{"formula": "AgHg2InTeSe3", "sg": "Cm, No. 8", "xc": "MS0", "ΔE_mix vs. I-42m AgHg2InSe4 and I-42m AgHg2InTe4 [meV per atom]": 5.037}